DFT-HSE06 predicts that DyPSe4 (P-1, #2) has a formation energy of -0.98 eV/atom.
DFT-r2SCAN predicts that CuBiSrS3 (P2_1/m, #11) has a compression modulus of 55 GPa.
r2SCAN+rVV10 gives spinel MgSc2S4(110) deposited on orthorhombic Ta3N5(001) a work of separation per unit area of 0.925 J/m^2, a minimum atom–atom distance between film and substrate of 2.19 Å and an interfacial dipole energy of 0.556 eV.
DFT (LDA) predicts that a (100)-oriented dicalcium plumbide surface (Pnma, #62) (11.0 Å film) (remark: doubtful: it includes the strain energy of another functional's geometry) has an E_surf of 0.74 J/m^2.
r2SCAN+rVV10 gives cubic PbTe(110) deposited on cubic CsCl(110) a work of separation per unit area of 0.26 J/m^2, a minimum atom–atom distance between film and substrate of 3.04 Å and an interfacial dipole energy of 0.91 eV.
BEEF-vdW gives ZrTaC2 (P4mm) a formation energy of -0.78 eV/atom.
r2SCAN with HSE06 band edges gives Tm on Zn's site in MgZn3O4 (Cm) (site 2a at 0.25 0 0.91, in the growth that favours it most) a defect formation energy at mid-gap of -0.11 eV.
DFT-r2SCAN gives In5Ti4Hf (P4/mmm, #123) a mean Bader charge on hafnium atoms of 0.75 e, a mean Bader charge on titanium atoms of 0.88 e and a mean Bader charge on indium atoms of -0.85 e.